orthorhombic Fe5 Zn3 (Pmm2, #25) was studied in r²SCAN, where its bare plasma frequency ωpl equals 5.46 eV, its r.m.s. Fermi speed equals 5.89 ×10⁵ m/s, its bulk resistivity × electron mean free path equals 12.9 ×10⁻¹⁶ Ω m², its minimum unscreened plasma frequency equals 5.38 eV, its maximum plasma energy ħω_p equals 5.52 eV and its ρ0λ along the best axis equals 12.3 ×10⁻¹⁶ Ω m².